DFT results

- CsCm2Ti2NbO10 [Cm]: r2SCAN meta-GGA net magnetic moment 0.00 μB per formula unit